Simulation summary

Heusler AlNi$_{2}$Ti by BLYP -> volume of the unit cell (Z = 4) 212.2 Å³, volume per atom 13.26 Å³
monoclinic O$_{10}$Y$_{6}$ (P2$_{1}$/m) by r²SCAN -> volume of the unit cell 427.2 Å³, number of formula units Z 2
ThPt2 (I4/mmm) by r²SCAN -> volume of the unit cell 253.0 Å³, number of atoms in the cell 12
hexagonal In$_{3}$N$_{8}$V$_{3}$ (P$\bar{6}$) by PET-OMat-S (machine-learned potential) -> volume of the unit cell 212.4 Å³, number of atoms in the cell 14